DFT results

InAlO3 (Pm-3m)
functional: PBE+D3(BJ)
unit cell volume: 50.31 Å³
number of atoms in the cell: 5

Pb2MgSbAs (Cmc21)
functional: DFT-r2SCAN
unit cell volume: 591.6 Å³
number of formula units Z: 4

half-Heusler TaFeSb
functional: DFT (LDA)
unit cell volume (12 atoms): 200.5 Å³

B1 NbC
functional: DFT-PBEsol
unit cell volume: 87.93 Å³
number of formula units Z: 4
volume per atom: 10.99 Å³

Ba2MoAgO6 (C2/m)
functional: DFT-r2SCAN
unit cell volume: 288.6 Å³
number of formula units Z: 2

RuAl3 (P63/mmc)
functional: OFR2
unit cell volume: 121.1 Å³
number of formula units Z: 2

ordered Sr0.5Ca0.5CuCl4 (I422)
functional: DFT-PBEsol
unit cell volume: 553.9 Å³
number of atoms in the cell: 24

AuCuSn2 (Imm2)
functional: PET-OMat-S (machine-learned potential)
unit cell volume: 347.3 Å³
number of atoms in the cell: 16

MgLiNiIn (I-4m2)
functional: SevenNet-l3i5 (machine-learned potential)
unit cell volume (Z = 2): 127.5 Å³
volume per atom: 15.94 Å³

L10 TiGa (P4/mmm)
functional: DFT-PBEsol
unit cell volume (2 atoms): 30.16 Å³

CaMg3Se4 (Cm)
functional: PET-OMat-S (machine-learned potential)
unit cell volume (16 atoms): 464.5 Å³

LaAlO3 (P3m1)
functional: PW91
unit cell volume: 68.71 Å³
number of atoms in the cell: 5
volume per atom: 13.74 Å³

Zr2Co (I4/mmm)
functional: DFT-PBEsol
unit cell volume (Z = 2): 105.4 Å³

alpha-PbF2
functional: r²SCAN+rVV10
unit cell volume: 186.7 Å³
number of atoms in the cell: 12

MoS3 (P63)
functional: SG4
unit cell volume: 158.7 Å³
number of formula units Z: 2

Pt8Ga7Sn8Te (F-43m)
functional: DFT-r2SCAN
unit cell volume: 1964 Å³
number of atoms in the cell: 96